| compound | space group | method | remark | result |
|---|---|---|---|---|
| Pd5Au2Hg | I4/mmm | PBE | - | volume of the conventional unit cell 266.9 Å³; number of atoms in the cell 16 |
| Cd2I3Br | Pm | rVV10 | doubtful: it relaxed to a cell whose proportions differ from the given one's by over 8% | cell volume 419.6 Å³; number of formula units Z 2 |
| ScHgZnAl | No. 216 | PBEsol | - | cell volume V 286.1 Å³; number of atoms in the cell 16 |
| ZnAlGaSe4 | I-4 | PBEsol | - | volume of the conventional unit cell (14 atoms) 329.7 Å³ |
| PbCu2S3 | No. 9 | HSE06 | - | unit cell volume 507.6 Å³; number of atoms in the cell 24 |
| Ni4GeSi3 | No. 146 | PBE | - | unit cell volume (hexagonal axes) 287.3 Å³; number of formula units Z 3 |
| NaLiSe | P42/mmc | optB86b-vdW | - | cell volume V (6 atoms) 135.1 Å³; volume per atom 22.52 Å³ |
| PbS2 | No. 140 | N12 | - | conventional cell volume (12 atoms) 278.4 Å³; volume per atom 23.20 Å³ |
| Sr3HfCu2Sb4 | I-42d | r2SCAN | - | volume of the conventional unit cell (40 atoms) 1204 Å³; volume per atom 30.11 Å³ |
| InAlO3 | No. 194 | r2SCAN+rVV10 | - | volume of the conventional unit cell (10 atoms) 108.0 Å³ |
| AlNb2W5 | No. 6 | r2SCAN | - | volume of the unit cell 130.1 Å³; number of formula units Z 1; volume per atom 16.26 Å³ |
| Fr2CuCl5 | P4/mmm | r2SCAN | - | unit cell volume 276.5 Å³; number of formula units Z 1; volume per atom 34.56 Å³ |
| LuCoH3 | Cmcm | r2SCAN | - | volume of the unit cell (20 atoms) 172.4 Å³ |
| Rb2Tl2In | No. 42 | r2SCAN+rVV10 | - | cell volume V (Z = 8) 1518 Å³ |
| Sn(OH)I | P21/m | rev-vdW-DF2 | - | unit cell volume 180.5 Å³; number of formula units Z 2 |
| TaNbC | No. 156 | PBE | - | unit cell volume (3 atoms) 42.12 Å³ |
| Sr2LaVO6 | No. 36 | r2SCAN | - | cell volume 656.0 Å³; number of formula units Z 4 |
| Pb6Bi4SnTe11Se2 | P-1 | r2SCAN | - | unit cell volume (Z = 1) 859.7 Å³ |
| Pt3Mg | No. 221 | vdW-DF2 | - | unit cell volume 68.45 Å³; number of atoms in the cell 4 |
| AgSO4 | No. 82 | r2SCAN | - | volume of the conventional unit cell 162.6 Å³; number of atoms in the cell 12 |
| InGaAlSb3 | Cm | PBEsol | - | unit cell volume 368.6 Å³; number of atoms in the cell 12 |
| Cs2HfF6 | No. 164 | r2SCAN | - | unit-cell volume (Z = 1) 175.4 Å³ |
| Pb16RhTi15O48 | No. 107 | r2SCAN | - | volume of the unit cell 2078 Å³; number of atoms in the cell 160; volume per atom 12.99 Å³ |
| MgNiRhSn | No. 216 | r2SCAN | - | cell volume 240.5 Å³; number of formula units Z 4; volume per atom 15.03 Å³ |
| Hf3SnSe8 | No. 164 | PBE+D3(BJ) | - | unit cell volume (12 atoms) 298.1 Å³ |
| zinc-blende GaP | F-43m | AM05 | - | volume of the unit cell 161.7 Å³; number of atoms in the cell 8 |
| Ag3CdCl6 | P21/c | r2SCAN | - | conventional cell volume 461.2 Å³; number of atoms in the cell 20 |
| Cs3CdH5 | No. 140 | PBEsol | - | conventional cell volume (Z = 4) 843.0 Å³ |
| Sr2Bi2O5 | No. 62 | PBEsol | - | unit cell volume 668.9 Å³; number of atoms in the cell 36 |
| rhombohedral BiAlO3 | R3c | PBEsol | - | cell volume V (hexagonal axes, Z = 6) 329.9 Å³ |
| Ti5Co2 | C2/c | HSE06 | - | volume of the unit cell 423.1 Å³; number of formula units Z 4 |
| ordered MnS0.8Se0.2 | No. 160 | PBEsol | - | conventional cell volume (hexagonal axes) 641.1 Å³; number of atoms in the cell 30 |